Computed values

Cu$_4$GeP$_3$Sr$_2$ (P$\bar{4}$m2, tetragonal) was studied in DFT-r2SCAN (remark: metallic, and in good metals electrons carry most of the heat), where its longitudinal wave velocity equals 5.09 km s⁻¹, its transverse sound velocity equals 2.77 km s⁻¹, its average sound speed v$_{avg}$ equals 3.09 km s⁻¹, its Debye temperature θ$_D$ equals 357 K and its minimal lattice thermal conductivity (k$_{min}$) equals 0.89 W/m-K. NiRhTi$_2$ (P4/mmm, tetragonal) was studied in DFT-r2SCAN (remark: metallic, and in good metals electrons carry most of the heat), where its longitudinal wave velocity equals 5.63 km s⁻¹, its transverse sound velocity equals 2.38 km s⁻¹, its average sound speed v$_{avg}$ equals 2.70 km s⁻¹, its Debye temperature θ$_D$ equals 333 K and its minimal lattice thermal conductivity (k$_{min}$) equals 0.99 W/m-K.